Simulation summary

We ran r2SCAN on Sc₈CO₃N₃ in R3̄m, rhombohedral and found that its reflection dip wavelength λ_dip is 460 nm and its dip reflectivity R_dip is 15 %. We ran r2SCAN on IrSc₃ in Pnma, orthorhombic and found that its reflection dip wavelength λ_dip is 440 nm and its dip reflectivity R_dip is 38 %. We ran r2SCAN on SnZnNiCo in F4̄3m, cubic and found that its reflection dip wavelength λ_dip is 620 nm and its dip reflectivity R_dip is 42 %. When Zr2Ni2Zn in P4/mbm is calculated with r2SCAN, the reflection dip wavelength λ_dip is 460 nm and the dip reflectivity R_dip is 50 %. We ran r2SCAN on V₂CSb in R3̄m, rhombohedral and found that its reflection dip wavelength λ_dip is 400 nm and its dip reflectivity R_dip is 41 %. We ran r2SCAN on Sr4RhCu3 in Pmm2 and found that its reflection dip wavelength λ_dip is 420 nm and its dip reflectivity R_dip is 44 %. When V₅Si₃N in P6₃/mcm, hexagonal is calculated with r2SCAN, the reflection dip wavelength λ_dip is 400 nm and the dip reflectivity R_dip is 42 %. When Hg₂Fr₂F₇ in C2/m, monoclinic is calculated with r2SCAN, the reflection dip wavelength λ_dip is 500 nm and the dip reflectivity R_dip is 6 %. We ran r²SCAN+rVV10 on SnCdSbAs in R3m, rhombohedral and found that its reflection dip wavelength λ_dip is 550 nm and its dip reflectivity R_dip is 36 %. When ZnPd₁₂Ti₃ in P4/mmm, tetragonal is calculated with r2SCAN, the reflection dip wavelength λ_dip is 490 nm and the dip reflectivity R_dip is 58 %. We ran r²SCAN+rVV10 on Ti2PTe2 in R-3m and found that its reflection dip wavelength λ_dip is 580 nm and its dip reflectivity R_dip is 45 %. We ran r2SCAN on Al₂AuPdSr in P4/nmm, tetragonal and found that its reflection dip wavelength λ_dip is 680 nm and its dip reflectivity R_dip is 62 %. When AlCu₃Ca₂Si₄ in P4̄m2, tetragonal is calculated with r2SCAN, the reflection dip wavelength λ_dip is 710 nm and the dip reflectivity R_dip is 39 %. We ran r2SCAN on Sn₄PdNi₃La₂ in P4̄m2, tetragonal and found that its reflection dip wavelength λ_dip is 400 nm and its dip reflectivity R_dip is 36 %. We ran r2SCAN on Nb2AuN in Cmcm and found that its reflection dip wavelength λ_dip is 430 nm and its dip reflectivity R_dip is 52 %. When Cu₂HfMg in P4/mmm, tetragonal is calculated with r2SCAN, the reflection dip wavelength λ_dip is 400 nm and the dip reflectivity R_dip is 35 %.